Computed values

With r2SCAN+U, we obtain for Rb2CoF5 (space group Pmmm) a Rb 4p PDOS per atom integrated over occupied states of 6.0, an occupied Rb 4p band center relative to the valence band maximum of -7.61 eV, a Co 3d PDOS per atom integrated over occupied states of 6.6, an occupied Co 3d band center relative to the valence band maximum of -4.35 eV, a F 2p PDOS per atom integrated over occupied states of 5.7 and an occupied F 2p band center relative to the valence band maximum of -2.01 eV.